hexagonal barium bromide (BaBr2) was studied in r2SCAN+rVV10, where its vibrational entropy S_vib at T = 50 K equals 30.0 J/(mol K), its vibrational entropy S_vib at T = 100 K equals 68.7 J/(mol K), its vibrational entropy S_vib at T = 200 K equals 116.7 J/(mol K), its vibrational entropy S_vib at T = 298 K equals 145.8 J/(mol K), its vibrational entropy S_vib at T = 600 K equals 197.7 J/(mol K) and its vibrational entropy S_vib at T = 1000 K equals 235.8 J/(mol K). When BaBr2 (Pnma) is measured, the standard entropy is 146 J/(mol K) (298 K).